| Crystal | Space group | System | Method | Electronic heat capacity coefficient γ [mJ/(mol K²)] |
|---|---|---|---|---|
| Co2Ni3Al3 | P4/mmm | - | PBEsol+DMFT | 23.816 |
| Sc2CoAlGe | C2/m, monoclinic | - | PBEsol+DMFT | 8.310 |
| AgNiO2(001) slab | C2/c, monoclinic | film 5.0 angstroms in thickness | PBEsol+DMFT | 16.896 |
| Co3Ni | P63/mmc, hexagonal | - | PBEsol+DMFT | 86.84 |